formula; space group; system; theory; remark; result
(0 0 1)-oriented scheelite-type hafnium germanate surface; -; -; r²SCAN; on (001), next to Hf and O; "H2 dissociation barrier relative to the adsorbed molecule at the r2SCAN level 0.93 eV; dissociative adsorption barrier of gas-phase H2 (r2SCAN) 0.849 eV; final-state energy for H2 dissociation onto adjacent sites (r2SCAN) 0.82 eV; r2SCAN TS energy for H2 dissociation relative to the gas-phase molecule and clean surface 0.85 eV"
Sr6N3H2Cl; P-3m1, no. 164; -; r²SCAN; -; "hull distance 2 meV per atom; cohesive energy Ec 3.66 eV/atom; mass density 4.01 g cm⁻³"
Cl as an interstitial at the interface of SiO2 on Si(001), abrupt model; -; 1.69×10¹⁴ per cm²; r²SCAN; "another sort of site lies lower; a nearly equal site gives another shift; an idealized interface; this method failed its lab check"; segregation energy relative to bulk silicon -1.66 eV
BaZnCl4; Pbcn; -; r²SCAN+rVV10; -; "mean Bader basin volume V_Bader of Ba 26.5 Å3; mean Bader basin volume V_Bader of Zn 11.8 Å3; mean Bader basin volume V_Bader of Cl 31.8 Å3"
C2H5KN3O3PS2; P-1, no. 2; -; r²SCAN+rVV10; -; "24 component of the elastic stiffness tensor in Voigt notation -1.0 GPa; 25 component of the elastic stiffness tensor in Voigt notation 1.4 GPa; 26 component of the elastic stiffness tensor in Voigt notation 6.4 GPa; 34 component of the elastic stiffness tensor in Voigt notation -0.3 GPa; 35 component of the elastic stiffness tensor in Voigt notation 8.7 GPa; 36 component of the elastic stiffness tensor in Voigt notation -2.2 GPa"
Ga3Al2BAs6; P3m1, no. 156; -; GFN1-xTB (tight binding); without LO-TO splitting; top zone-centre optical mode 587 cm^-1
Hg5ZnSe2Te4; P3m1, no. 156; -; Stillinger-Weber (force field); -; volume per atom 31 Å^3/atom
HfCo4Al8; I4/mmm; -; r²SCAN; -; "electric field gradient (EFG) Vzz at hafnium nuclei 7.96 ×10²¹ V/m²; Hf-site field-gradient asymmetry parameter 0.00; size of the Hf NMR quadrupolar coupling CQ 649 MHz; Hf NQR frequency ν_NQR (highest line) 139 MHz; electric field gradient (EFG) Vzz at cobalt nuclei -2.59 ×10²¹ V/m²; Co-site field-gradient asymmetry parameter 0.89"
BaZrN2; P4/nmm; C on N's site, site 2a at 0.75 0.25 0, in the growth that favours it most; r²SCAN with HSE06 band edges; -; "defect formation energy at the valence band maximum (q = 0) 2.12 eV; defect formation energy at the valence band maximum (q = -1) 2.72 eV"
(0 0 1)-oriented Ca23CrHf4O32 surface; P2/m, no. 10; -; r²SCAN; -; surface energy per unit area 0.8 J/m²
Zr2GeN4; Fd-3m, no. 227; -; r²SCAN; -; "mass density 5.91 g cm⁻³; formation energy ΔEcp relative to the most competing phases 171 meV per atom; cohesive energy Ec 5.99 eV/atom; DOS at the Fermi level 0.12 per eV per atom"
Sr7Ag2Au2; Imm2, no. 44; -; r²SCAN; -; DOS at EF with SOC 0.64 per eV per atom
KScBr4; C2/c, no. 15; -; r²SCAN+rVV10 shifted to the HSE06 gap; -; "index of refraction at 589 nm along a principal axis tilted 59° from a 1.83; n (E ∥ b, λ = 589 nm) 1.90; n (λ = 589 nm, E at 25° to c) 1.92"
KZrAsO5; C2/c, no. 15; -; r²SCAN; -; "a 7.174 Å; lattice parameter b 9.436 Å; cell length c 7.626 Å; mass density 4.059 g cm⁻³; mean distance to the closest neighbouring atom 1.873 Å; β (conventional cell) 115.3 degrees"
BaCu9Sn4; I4/mcm; -; r²SCAN; -; "barium 5d density of states at the Fermi energy per eV per barium atom 0.37; copper 3d density of states at the Fermi energy per eV per copper atom 0.052; tin 5s density of states at the Fermi energy per eV per tin atom 0.019; tin 5p density of states at the Fermi energy per eV per tin atom 0.22"
La2GeBr2; P-3m1; -; r²SCAN+D3(BJ); -; theoretical lowest direct band-gap energy E_dir 0.654 eV